{"formula": "Cu3Mg2GaO8", "sg": "P4332", "xc": "r²SCAN", "conventional cell volume (Z = 4) [Å³]": 572.9}
{"formula": "ZnBiTe", "sg": "Pmn21, No. 31", "xc": "SevenNet-0 (machine-learned potential)", "remark": "doubtful: it relaxed to a cell whose proportions differ from the given one's by over 8%", "conventional cell volume (6 atoms) [Å³]": 173.2}